Computed values

| Crystal | Space group | Functional | Result |
|---|---|---|---|
| La3PdO6 | R-3 | r2SCAN meta-GGA | zz component of the La electric-field-gradient tensor in its principal axis system -7.83 ×10²¹ V/m²; EFG asymmetry parameter η at the La site 0.90; La quadrupolar coupling constant CQ (absolute value) 39.0 MHz; highest La NQR frequency 7.64 MHz |
| Zr2RhIr | Cmcm | r2SCAN meta-GGA | zz component of the Rh electric-field-gradient tensor in its principal axis system -7.94 ×10²¹ V/m²; EFG asymmetry parameter η at the Rh site 0.74 |
| MgZr2Pt9 | P4/mmm | r2SCAN meta-GGA | zz component of the Mg electric-field-gradient tensor in its principal axis system 0.11 ×10²¹ V/m²; EFG asymmetry parameter η at the Mg site 0.00; Mg quadrupolar coupling constant CQ (absolute value) 0.522 MHz; highest Mg NQR frequency 0.157 MHz |
| Rb2AgCl3 | Pnma | r2SCAN+rVV10 | zz component of the Ag electric-field-gradient tensor in its principal axis system -0.47 ×10²¹ V/m²; EFG asymmetry parameter η at the Ag site 0.54 |
| MnSnF6 | R-3 | r2SCAN+U | zz component of the F electric-field-gradient tensor in its principal axis system 13.0 ×10²¹ V/m²; EFG asymmetry parameter η at the F site 0.16 |
| MgIr3In2 | P4/mmm | r2SCAN meta-GGA | zz component of the Mg electric-field-gradient tensor in its principal axis system 0.32 ×10²¹ V/m²; EFG asymmetry parameter η at the Mg site 0.00; Mg quadrupolar coupling constant CQ (absolute value) 1.52 MHz; highest Mg NQR frequency 0.457 MHz; zz component of the In electric-field-gradient tensor in its principal axis system -1.00 ×10²¹ V/m²; EFG asymmetry parameter η at the In site 0.00 |
| AgMn3(BO3)4 | R32 | r2SCAN+U | zz component of the Ag electric-field-gradient tensor in its principal axis system -2.36 ×10²¹ V/m²; EFG asymmetry parameter η at the Ag site 0.00; zz component of the Mn electric-field-gradient tensor in its principal axis system -1.31 ×10²¹ V/m²; EFG asymmetry parameter η at the Mn site 0.87; Mn quadrupolar coupling constant CQ (absolute value) 10.4 MHz; highest Mn NQR frequency 2.81 MHz |
| SrTiSi2O7 | Cmcm | r2SCAN meta-GGA | zz component of the Sr electric-field-gradient tensor in its principal axis system -4.43 ×10²¹ V/m²; EFG asymmetry parameter η at the Sr site 0.00; Sr quadrupolar coupling constant CQ (absolute value) 32.7 MHz; highest Sr NQR frequency 5.45 MHz; zz component of the Ti electric-field-gradient tensor in its principal axis system -1.38 ×10²¹ V/m²; EFG asymmetry parameter η at the Ti site 0.35 |
| MgAu5In4 | P1 | r2SCAN meta-GGA | zz component of the Mg electric-field-gradient tensor in its principal axis system 1.70 ×10²¹ V/m²; EFG asymmetry parameter η at the Mg site 0.46; Mg quadrupolar coupling constant CQ (absolute value) 8.16 MHz; highest Mg NQR frequency 2.36 MHz |
| Sc2CuZn3 | Pmm2 | r2SCAN meta-GGA | zz component of the Cu electric-field-gradient tensor in its principal axis system 6.83 ×10²¹ V/m²; EFG asymmetry parameter η at the Cu site 0.01; Cu quadrupolar coupling constant CQ (absolute value) 36.3 MHz; highest Cu NQR frequency 18.2 MHz |
| ScAl2CON | R-3m | r2SCAN meta-GGA | zz component of the C electric-field-gradient tensor in its principal axis system 0.53 ×10²¹ V/m²; EFG asymmetry parameter η at the C site 0.00; zz component of the O electric-field-gradient tensor in its principal axis system 1.13 ×10²¹ V/m²; EFG asymmetry parameter η at the O site 0.00; O quadrupolar coupling constant CQ (absolute value) 0.699 MHz; highest O NQR frequency 0.210 MHz |
| Ir2CuB | Cmcm | r2SCAN meta-GGA | zz component of the Cu electric-field-gradient tensor in its principal axis system -0.74 ×10²¹ V/m²; EFG asymmetry parameter η at the Cu site 0.63; Cu quadrupolar coupling constant CQ (absolute value) 3.93 MHz; highest Cu NQR frequency 2.09 MHz |
| PtBi2S | R-3m | r2SCAN meta-GGA | zz component of the Bi electric-field-gradient tensor in its principal axis system 8.85 ×10²¹ V/m²; EFG asymmetry parameter η at the Bi site 0.00; Bi quadrupolar coupling constant CQ (absolute value) 90.3 MHz; highest Bi NQR frequency 15.1 MHz; zz component of the S electric-field-gradient tensor in its principal axis system 1.28 ×10²¹ V/m²; EFG asymmetry parameter η at the S site 0.00 |
| BaPdCuSi2 | I-4m2 | r2SCAN meta-GGA | zz component of the Ba electric-field-gradient tensor in its principal axis system -0.77 ×10²¹ V/m²; EFG asymmetry parameter η at the Ba site 0.00; Ba quadrupolar coupling constant CQ (absolute value) 4.37 MHz; highest Ba NQR frequency 2.18 MHz; zz component of the Pd electric-field-gradient tensor in its principal axis system 4.95 ×10²¹ V/m²; EFG asymmetry parameter η at the Pd site 0.00 |
| Ti2Au6Zn | C2/m | r2SCAN meta-GGA | zz component of the Ti electric-field-gradient tensor in its principal axis system -1.59 ×10²¹ V/m²; EFG asymmetry parameter η at the Ti site 0.79; Ti quadrupolar coupling constant CQ (absolute value) 9.53 MHz; highest Ti NQR frequency 1.90 MHz; zz component of the Zn electric-field-gradient tensor in its principal axis system 0.91 ×10²¹ V/m²; EFG asymmetry parameter η at the Zn site 0.81 |
| Li2CmMo4PoO16 | P-4 | r2SCAN meta-GGA | zz component of the Li electric-field-gradient tensor in its principal axis system -0.014 ×10²¹ V/m²; EFG asymmetry parameter η at the Li site 0.48; Li quadrupolar coupling constant CQ (absolute value) 0.013 MHz; highest Li NQR frequency 0.007 MHz; zz component of the Po electric-field-gradient tensor in its principal axis system 28.6 ×10²¹ V/m²; EFG asymmetry parameter η at the Po site 0.21 |
| La2AgAl3Ge4 | P-4m2 | r2SCAN meta-GGA | zz component of the La electric-field-gradient tensor in its principal axis system -1.80 ×10²¹ V/m²; EFG asymmetry parameter η at the La site 0.22; La quadrupolar coupling constant CQ (absolute value) 8.99 MHz; highest La NQR frequency 1.92 MHz; zz component of the Ag electric-field-gradient tensor in its principal axis system -0.17 ×10²¹ V/m²; EFG asymmetry parameter η at the Ag site 0.00 |
| Zn2GaPN4 | I-4 | r2SCAN meta-GGA | zz component of the N electric-field-gradient tensor in its principal axis system 3.55 ×10²¹ V/m²; EFG asymmetry parameter η at the N site 0.44; N quadrupolar coupling constant CQ (absolute value) 1.76 MHz; highest N NQR frequency 1.51 MHz |
| AcAlH6 | R-3m | r2SCAN meta-GGA | zz component of the Ac electric-field-gradient tensor in its principal axis system 0.77 ×10²¹ V/m²; EFG asymmetry parameter η at the Ac site 0.00; zz component of the Al electric-field-gradient tensor in its principal axis system -1.69 ×10²¹ V/m²; EFG asymmetry parameter η at the Al site 0.00; Al quadrupolar coupling constant CQ (absolute value) 6.00 MHz; highest Al NQR frequency 1.80 MHz |
| NbAsPCl13 | Cmc2_1 | r2SCAN+rVV10 | zz component of the Nb electric-field-gradient tensor in its principal axis system -0.91 ×10²¹ V/m²; EFG asymmetry parameter η at the Nb site 0.21; Nb quadrupolar coupling constant CQ (absolute value) 7.01 MHz; highest Nb NQR frequency 1.16 MHz; zz component of the As electric-field-gradient tensor in its principal axis system -17.3 ×10²¹ V/m²; EFG asymmetry parameter η at the As site 0.14 |
| La5YIn3 | P6_3/mcm | r2SCAN meta-GGA | zz component of the Y electric-field-gradient tensor in its principal axis system -3.12 ×10²¹ V/m²; EFG asymmetry parameter η at the Y site 0.00; zz component of the In electric-field-gradient tensor in its principal axis system 1.18 ×10²¹ V/m²; EFG asymmetry parameter η at the In site 0.12; In quadrupolar coupling constant CQ (absolute value) 22.0 MHz; highest In NQR frequency 3.66 MHz |
| DyCo3Ga2 | P6/mmm | r2SCAN meta-GGA | zz component of the Ga electric-field-gradient tensor in its principal axis system -9.84 ×10²¹ V/m²; EFG asymmetry parameter η at the Ga site 0.81; Ga quadrupolar coupling constant CQ (absolute value) 40.7 MHz; highest Ga NQR frequency 22.5 MHz |
| LaAu3Al7 | R-3c | r2SCAN meta-GGA | zz component of the La electric-field-gradient tensor in its principal axis system 3.40 ×10²¹ V/m²; EFG asymmetry parameter η at the La site 0.00; La quadrupolar coupling constant CQ (absolute value) 17.0 MHz; highest La NQR frequency 3.63 MHz |
| Ni3FeSn2(PO4)6 | R3 | r2SCAN+U | zz component of the Fe electric-field-gradient tensor in its principal axis system 3.43 ×10²¹ V/m²; EFG asymmetry parameter η at the Fe site 0.00 |
| TaWTe4 | Pmn2_1 | r2SCAN+rVV10 | zz component of the Ta electric-field-gradient tensor in its principal axis system -10.9 ×10²¹ V/m²; EFG asymmetry parameter η at the Ta site 0.31; Ta quadrupolar coupling constant CQ (absolute value) 833 MHz; highest Ta NQR frequency 177 MHz; zz component of the W electric-field-gradient tensor in its principal axis system -16.2 ×10²¹ V/m²; EFG asymmetry parameter η at the W site 0.94 |
| Y6AuP2Se3 | C2/m | r2SCAN meta-GGA | zz component of the P electric-field-gradient tensor in its principal axis system 0.58 ×10²¹ V/m²; EFG asymmetry parameter η at the P site 0.26 |
| BiMgTiO5 | P2_1/c | r2SCAN meta-GGA | zz component of the Bi electric-field-gradient tensor in its principal axis system -14.8 ×10²¹ V/m²; EFG asymmetry parameter η at the Bi site 0.67; Bi quadrupolar coupling constant CQ (absolute value) 151 MHz; highest Bi NQR frequency 24.2 MHz; zz component of the Mg electric-field-gradient tensor in its principal axis system -0.94 ×10²¹ V/m²; EFG asymmetry parameter η at the Mg site 0.92 |
| Mn2C | Pnnm | r2SCAN meta-GGA | zz component of the Mn electric-field-gradient tensor in its principal axis system -4.02 ×10²¹ V/m²; EFG asymmetry parameter η at the Mn site 0.65; Mn quadrupolar coupling constant CQ (absolute value) 32.1 MHz; highest Mn NQR frequency 8.99 MHz; zz component of the C electric-field-gradient tensor in its principal axis system 0.49 ×10²¹ V/m²; EFG asymmetry parameter η at the C site 0.27 |
| Sc5Ag | P4/mmm | r2SCAN meta-GGA | zz component of the Ag electric-field-gradient tensor in its principal axis system -6.03 ×10²¹ V/m²; EFG asymmetry parameter η at the Ag site 0.00 |
| La4GeAsS2 | P2/m | r2SCAN+rVV10 | zz component of the Ge electric-field-gradient tensor in its principal axis system 0.89 ×10²¹ V/m²; EFG asymmetry parameter η at the Ge site 0.11; Ge quadrupolar coupling constant CQ (absolute value) 4.22 MHz; highest Ge NQR frequency 0.702 MHz; zz component of the As electric-field-gradient tensor in its principal axis system 1.78 ×10²¹ V/m²; EFG asymmetry parameter η at the As site 0.49 |
| MgCo4(P2O7)4 | P1 | r2SCAN+U | zz component of the Mg electric-field-gradient tensor in its principal axis system -2.33 ×10²¹ V/m²; EFG asymmetry parameter η at the Mg site 0.54; Mg quadrupolar coupling constant CQ (absolute value) 11.2 MHz; highest Mg NQR frequency 3.19 MHz |
| Hf4GaSi3 | Pmm2 | r2SCAN meta-GGA | zz component of the Ga electric-field-gradient tensor in its principal axis system -3.17 ×10²¹ V/m²; EFG asymmetry parameter η at the Ga site 0.31; Ga quadrupolar coupling constant CQ (absolute value) 13.1 MHz; highest Ga NQR frequency 6.66 MHz |